HSE06 run on Gd2Be2GeO7 (P-421m) finished: calculated band gap = 6.31 eV
r²SCAN run on CeN (Fm-3m) finished: calculated band gap = 0.00 eV; vs measured: band gap 0 eV (a metal, no gap)